According to DFT-r2SCAN, ZrRhZn$_{2}$ (Pmmn) has a D(E$_{F}$) of 0.40 per eV per atom.
At the DFT-r2SCAN level, Ca$_{4}$Rh$_{4}$Si$_{3}$ (C2/c) shows a D(E$_{F}$) of 0.49 per eV per atom.
According to DFT-r2SCAN, Ba$_{2}$Pd$_{2}$Sn (Fdd2) has a D(E$_{F}$) of 0.068 per eV per atom.
At the DFT-r2SCAN level, FeSnOS (P4/nmm) shows a D(E$_{F}$) of 0.24 per eV per atom.
At the r²SCAN+rVV10 level, La$_{6}$ZnSb$_{2}$ (P$\bar{6}$2m) shows a D(E$_{F}$) of 0.59 per eV per atom.
According to DFT-r2SCAN, ordered Mg$_{3}$In$_{0.5}$Ga$_{0.5}$ (P4/mmm) has a D(E$_{F}$) of 0.38 per eV per atom.
At the DFT-r2SCAN level, Sr3Pd2O5 (Immm) shows a D(E$_{F}$) of 0.057 per eV per atom.
At the DFT-r2SCAN level, Ti$_{3}$Co$_{2}$Al (P4/mmm) shows a D(E$_{F}$) of 0.56 per eV per atom.